Calculated properties

formula	symmetry	theory	result
CuBaOH	#129	PBEsol	volume of the conventional unit cell (8 atoms) 110.3 Å³
GeSb₂Se₄	#160	rev-vdW-DF2	unit cell volume (hexagonal axes) 547.1 Å³; number of atoms in the cell 21
V₃W₃Cr₂	#71	r2SCAN	volume of the conventional unit cell 220.4 Å³; number of formula units Z 2; volume per atom 13.77 Å³
Ca₂Mg₅Si₈O₂₂(OH)₂	#12	r2SCAN0	unit cell volume (Z = 2) 893.8 Å³
PtHg₄	#229	PBE	conventional cell volume (10 atoms) 260.1 Å³
RbTaNb₂O₈	#13	r2SCAN	conventional cell volume 343.9 Å³; number of atoms in the cell 24
V₃Pd	#65	PBEsol	unit-cell volume 106.7 Å³; number of formula units Z 2
MgBe₄TeSe₄	#4	r2SCAN+rVV10	cell volume 393.6 Å³; number of atoms in the cell 20